DFT-r2SCAN gives orthorhombic AgMgUS4 (space group Imma, No. 74) an energy above hull of 5 meV/atom, a cohesive energy of 4.42 eV/atom, a density of 5.15 g/cm³ and a formation energy with spin-orbit coupling of -1.312 eV/atom.